Compound & Functional & Remark & Result \\
\hline
stoichiometric Ni$_3$Sb & r2SCAN & - & relative volume of formation -20.6 %; formation energy (E$_{form}$) -38.88 kJ/mol; signed distance to the convex hull of competing phases (negative if stable) 10.4 kJ/mol \\
NiSb2 with Cu on 2 of 8 Ni sites & r2SCAN & - & relative volume of formation -12.2 %; formation energy (E$_{form}$) -0.122 eV/atom; signed distance to the convex hull of competing phases (negative if stable) 0.024 eV/atom \\
NiSn with Pd on 1 of 10 Ni sites and Zn on 1 of 10 Sn sites & r2SCAN & it fails the test of stability & relative volume of formation -8.40 %; formation energy (E$_{form}$) -0.250 eV/atom; signed distance to the convex hull of competing phases (negative if stable) 0.056 eV/atom \\
AuSn with 4/10 of the Sn sublattice occupied by Sb & r2SCAN & - & relative volume of formation 0.14 %; formation energy (E$_{form}$) -0.1156 eV/atom; signed distance to the convex hull of competing phases (negative if stable) 0.0181 eV/atom \\
stoichiometric PdSn & r2SCAN & - & relative volume of formation -8.48 %; formation energy (E$_{form}$) -110.94 kJ/mol; signed distance to the convex hull of competing phases (negative if stable) -14.68 kJ/mol \\
stoichiometric Fe$_3$Sn & r2SCAN & - & relative volume of formation -9.97 %; formation energy (E$_{form}$) 12.68 kJ/mol; signed distance to the convex hull of competing phases (negative if stable) 12.8 kJ/mol; E-modulus 139 GPa; B 118 GPa; modulus of rigidity 53 GPa \\
stoichiometric Pt$_7$Sb & r2SCAN & - & relative volume of formation -8.23 %; formation energy (E$_{form}$) -76.00 kJ/mol; signed distance to the convex hull of competing phases (negative if stable) 15.2 kJ/mol; E-modulus 103 GPa; B 240 GPa; modulus of rigidity 36 GPa \\
stoichiometric Au$_2$Ga & r2SCAN & - & relative volume of formation -4.95 %; formation energy (E$_{form}$) -39.6 kJ/mol; signed distance to the convex hull of competing phases (negative if stable) 2.64 kJ/mol \\
CuGa$_2$ with 7/14 of the Ga sublattice occupied by Al & r2SCAN & - & relative volume of formation -2.44 %; formation energy (E$_{form}$) -0.111 eV/atom; signed distance to the convex hull of competing phases (negative if stable) 0.049 eV/atom \\
PtAl co-doped with Co (1 of 12 Pt sites) and Ga (6 of 12 Al sites) & r2SCAN & - & relative volume of formation -10.2 %; formation energy (E$_{form}$) -0.845 eV/atom; signed distance to the convex hull of competing phases (negative if stable) 0.015 eV/atom \\
stoichiometric Au$_3$In & r2SCAN & - & relative volume of formation -6.77 %; formation energy (E$_{form}$) -54.4 kJ/mol; signed distance to the convex hull of competing phases (negative if stable) 0.60 kJ/mol \\
Ag$_9$In$_4$ with 3/16 of the In sublattice occupied by Pb & r2SCAN & - & relative volume of formation -5.19 %; formation energy (E$_{form}$) -0.0264 eV/atom; signed distance to the convex hull of competing phases (negative if stable) 0.019 eV/atom \\
Ni$_3$Al co-doped with Zn (3 of 15 Ni sites) and Pb (1 of 5 Al sites) & r2SCAN & it fails the test of stability & relative volume of formation -10.33 %; formation energy (E$_{form}$) -0.3113 eV/atom; signed distance to the convex hull of competing phases (negative if stable) 0.0812 eV/atom \\
Ag$_3$Sn with 2/6 of the Sn sublattice occupied by Ga & r2SCAN & - & relative volume of formation -5.01 %; formation energy (E$_{form}$) -0.00228 eV/atom; signed distance to the convex hull of competing phases (negative if stable) 0.0093 eV/atom \\
Au3Zn with Ag on 10 of 24 Au sites & r2SCAN & - & relative volume of formation -1.04 %; formation energy (E$_{form}$) -0.137 eV/atom; signed distance to the convex hull of competing phases (negative if stable) -0.011 eV/atom \\
Ni3In7 with Ag on 2 of 6 Ni sites and Al on 7 of 14 In sites & r2SCAN & it fails the test of stability & relative volume of formation -2.87 %; formation energy (E$_{form}$) -0.1628 eV/atom; signed distance to the convex hull of competing phases (negative if stable) 0.1726 eV/atom \\
stoichiometric Ni$_2$Al$_3$ & r2SCAN & - & relative volume of formation -1.73 %; formation energy (E$_{form}$) -309.5 kJ/mol; signed distance to the convex hull of competing phases (negative if stable) -12.5 kJ/mol \\
CuSn with Fe on 4 of 10 Cu sites and Al on 2 of 10 Sn sites & r2SCAN & it fails the test of stability & relative volume of formation -1.98 %; formation energy (E$_{form}$) 0.0606 eV/atom; signed distance to the convex hull of competing phases (negative if stable) 0.1469 eV/atom \\
Cu$_7$In$_3$ with 4/12 of the In sublattice occupied by Bi & r2SCAN & it fails the test of stability & relative volume of formation -10.17 %; formation energy (E$_{form}$) 0.0522 eV/atom; signed distance to the convex hull of competing phases (negative if stable) 0.0775 eV/atom \\
Cu$_3$Sn co-doped with Pt (6 of 30 Cu sites) and Sb (2 of 10 Sn sites) & r2SCAN & it fails the test of stability & relative volume of formation -9.77 %; formation energy (E$_{form}$) -0.117 eV/atom; signed distance to the convex hull of competing phases (negative if stable) 0.11 eV/atom \\
AuAl with Pt on 4 of 12 Au sites & r2SCAN & - & relative volume of formation 2.00 %; formation energy (E$_{form}$) -0.632 eV/atom; signed distance to the convex hull of competing phases (negative if stable) 0.033 eV/atom \\
stoichiometric Cu$_3$Al & r2SCAN & - & relative volume of formation -4.10 %; formation energy (E$_{form}$) -78.0 kJ/mol; signed distance to the convex hull of competing phases (negative if stable) -6.0 kJ/mol \\
Cu$_{10}$Sn$_3$ with 8/20 of the Cu sublattice occupied by Pt & r2SCAN & it fails the test of stability & relative volume of formation -7.85 %; formation energy (E$_{form}$) -0.2536 eV/atom; signed distance to the convex hull of competing phases (negative if stable) 0.1041 eV/atom \\
PtAl & r2SCAN & - & relative volume of formation -7.00 %; formation energy (E$_{form}$) -214 kJ/mol; signed distance to the convex hull of competing phases (negative if stable) -15.8 kJ/mol; E-modulus 219 GPa; B 203 GPa; modulus of rigidity 83 GPa \\